Compound, Space group, Case, Method, Remark, Result
Cr2NaK3Br9, "P-3m1, No. 164", -, r2SCAN+U+rVV10, -, mean Bader charge on potassium atoms 0.89 e; mean Bader charge on sodium atoms 0.86 e; mean Bader charge on chromium atoms 1.41 e; mean Bader charge on bromine atoms -0.71 e
ZnAu4Cu3, "I4/mmm, No. 139", -, r²SCAN, -, formation energy -0.10 eV per atom
ZnLaGeO, "P4/nmm, No. 129", -, r²SCAN, -, ε2 at 0.5 eV excluding the intraband (Drude) term 10; ε2 at 0.75 eV excluding the intraband (Drude) term 11; ε2 at 1 eV excluding the intraband (Drude) term 3.8; ε2 at 1.25 eV excluding the intraband (Drude) term 2.4; ε2 at 1.5 eV excluding the intraband (Drude) term 1.5; ε2 at 2 eV excluding the intraband (Drude) term 1.3
cubic STO, -, "neutral O-site vacancy, O-rich", r²SCAN, -, defect formation energy 5.01 eV
α-aluminum oxide, "R-3c, No. 167", F dopant on an O site next to a Zr dopant on an Al site, HSE, shallow levels aren't counted, max. stable charge state 2 e
PtMgY2O6, "P2_1/c, No. 14", conduction-band electrons, r2SCAN with spin–orbit coupling, -, absolute Seebeck coefficient S(T = 900 K) at doping level N = 1e+18 cm⁻³ -808 μV/K; absolute Seebeck coefficient S(T = 900 K) at doping level N = 1e+19 cm⁻³ -609 μV/K; absolute Seebeck coefficient S(T = 900 K) at doping level N = 1e+20 cm⁻³ -411 μV/K; absolute Seebeck coefficient S(T = 900 K) at doping level N = 1e+21 cm⁻³ -214 μV/K
CdAsP, "I2_12_12_1, No. 24", "N dopant on a P site, in the growth that favours it most", r2SCAN with HSE06 band edges, -, ΔEf(q = +2) with the Fermi energy at the VBM 2.50 eV; ΔEf(q = +1) with the Fermi energy at the VBM 3.31 eV; ΔEf(q = 0) with the Fermi energy at the VBM 2.33 eV; ΔEf(q = -1) with the Fermi energy at the VBM 4.14 eV
ZnAgZr2, "P4/mmm, No. 123", -, r²SCAN, -, 450 nm reflectance 53 %; 550 nm reflectance 52 %; 633 nm reflectance 55 %; 650 nm reflectance 57 %